DFT results

Mg8Cd8Sn16P31N (space group P1) was studied in HSEsol, where its magnetic moment per formula unit equals 0.00 μB.
monoclinic Ge2Mn3O8 (space group P2_1/c) was studied in PBE+U (remark: another spin order may be lower), where its net moment per formula unit equals 13.0 μB.
L21 Co2MnSi was studied in r2SCAN0 (remark: in its own antiferromagnetic order), where its total spin moment equals 0.00 μB per formula unit.
Within WC, cubic Fe13Ge3 (space group Pm-3m) is found to have a total magnetic moment of 25.56 μB/formula unit.
Within DFT (r2SCAN), orthorhombic Mo9Se11 (space group Cmcm) (remark: the magnetic order is undecided) is found to have a magnetic moment per formula unit of 0.00 μB.
rhombohedral La2Ni3Rh (space group R-3m) was studied in DFT (r2SCAN), where its magnetic moment per formula unit equals 0.00 μB.
tetragonal manganese(II) dicyanamide (MnC4N6) (space group P4_2/mnm) was studied in PBEsol+SOC (remark: not the ground state), where its total spin moment per formula unit equals 5.00 μB.
Within DFT-PBE, rhombohedral VMoB4 (space group R3m) is found to have a net magnetic moment of 0.00 μB/formula unit.
Within DFT (LDA), tetragonal GdRu2Ge2 (space group I4/mmm) is found to have a magnetic moment per formula unit of 7.04 μB.
Within DFT (r2SCAN), W6Fe7 mu phase is found to have a magnetic moment per formula unit of 0.00 μB.
monoclinic MnPO3 (space group C2/m) was studied in DFT (r2SCAN), where its total magnetic moment equals 0.00 μB/formula unit.
Within DFT (r2SCAN), hexagonal Mn2CuBe3 (space group P6_3/mmc) is found to have a magnetic moment of 0.00 μB per formula unit.